Calculated properties

Crystal & Symmetry & Method & Result \\
\hline
tetragonal Ru$_{2}$MoV$_{5}$ & I4/mmm & DFT (r2SCAN) & nearest neighbours (V–Mo) 2.60 Å; nearest neighbours (V–Ru) 2.60 Å; nearest neighbours (V–V) 2.60 Å \\
rhombohedral BaRuB$_{2}$O$_{6}$ & R-3c & DFT (r2SCAN) & nearest neighbours (B–O) 1.37 Å; nearest neighbours (Ru–O) 1.99 Å; nearest neighbours (Ba–O) 2.72 Å \\
triclinic C$_{17}$H$_{17}$ClN$_{2}$O & P-1 & r²SCAN+rVV10 & nearest neighbours (H–N) 1.02 Å; nearest neighbours (C–H) 1.08 Å; nearest neighbours (C–O) 1.24 Å; nearest neighbours (C–N) 1.35 Å; nearest neighbours (C–C) 1.38 Å; nearest neighbours (C–Cl) 1.74 Å \\
Zn2CrF6 & P21/c & r²SCAN+U & nearest neighbours (Zn–F) 1.94 Å; nearest neighbours (Cr–F) 1.98 Å \\